Within r2SCAN+U, Ba3Ni2O6 (space group I4/mmm) is found to have a shear elastic modulus of 47.0 GPa, a Young modulus of 122 GPa, a negative ratio of transverse to axial strain of 0.29, a crystal density of 6.22 g/cc, a bulk modulus (K) of 97.2 GPa and a universal anisotropy factor A_U of 0.15.
Within r2SCAN+rVV10, PtNiSe4 (space group P2/m) is found to have a shear elastic modulus of 30.0 GPa, a Young modulus of 76.3 GPa, a negative ratio of transverse to axial strain of 0.27, a crystal density of 8.10 g/cc, a bulk modulus (K) of 40.7 GPa and a universal anisotropy factor A_U of 4.2.
Nb12NaC9S6 (space group P-31m) was studied in r²SCAN, where its shear elastic modulus equals 58 GPa and its Young modulus equals 145 GPa.
SnMn4Se8 (space group R-3m) was studied in r²SCAN, where its shear elastic modulus equals 23.1 GPa, its Young modulus equals 56.4 GPa, its negative ratio of transverse to axial strain equals 0.22, its crystal density equals 5.13 g/cc, its bulk modulus (K) equals 30.9 GPa and its universal anisotropy factor A_U equals 0.73.